When GeSi3O8 (C2/m) is calculated with DFT-PBEsol, the unit-cell volume is 199.7 Å³ and the number of formula units Z is 2.
When PZT 50/50 (Pb2ZrTiO6) (Amm2, orthorhombic) is calculated with DFT-PBEsol, the conventional cell volume is 271.9 Å³, the number of atoms in the cell is 20 and the volume per atom is 13.59 Å³.